{"formula": "In2GaP2As", "sg": "#44", "xc": "DFT (PBE)", "cell volume (Z = 2) [Å³]": 308.0}
{"formula": "Bi", "sg": "I4/mmm", "xc": "MACE-MPA-0 (machine-learned potential)", "remark": "doubtful: it relaxed to a cell whose proportions differ from the given one's by over 8%", "cell volume [Å³]": 63.55, "number of atoms in the cell": 2}
{"formula": "Sn3Pt2S10", "sg": "#12", "xc": "r²SCAN+rVV10", "cell volume (30 atoms) [Å³]": 657.2}
{"formula": "CuSi", "sg": "Immm", "xc": "AM05", "cell volume [Å³]": 109.2, "number of formula units Z": 4, "volume per atom [Å³]": 13.65}